DFT results

| formula | symmetry | theory | remark | net moment [μB per formula unit] |
|---|---|---|---|---|
| AlScFe2O6 | R3 | PBE | - | 0.00 |
| LaZnSiSb | P1 | r2SCAN+rVV10 | - | 0.00 |
| Hf2Pd2In | P4/mbm | r2SCAN | - | 0.00 |
| A-site-ordered perovskite SrCu3Ru4O12 | - | PBE | - | 3.67 |
| LiHf4As3 | P-31m | r2SCAN | - | 0.00 |
| Li6NiV2F18 | C2/m | PBE+U | another spin order may be lower | 2.00 |
| Sc2FeIr | P4/mmm | LDA | another spin order may be lower | 0.53 |
| LaMnSiN | P4/nmm | r2SCAN | - | 0.00 |
| Cr2BiBr2I | Pmm2 | rev-vdW-DF2 | doubtful: the k-mesh, or the interpolation on it, may be too coarse; another spin order may be lower | 6.60 |
| AgBiGeTe3 | Imm2 | r2SCAN+rVV10 | - | 0.00 |
| BaCo4N2 | P-1 | r2SCAN | the magnetic order is undecided | 7.1 |
| double perovskite Sr2InOsO6 | - | r2SCAN | - | 0.00 |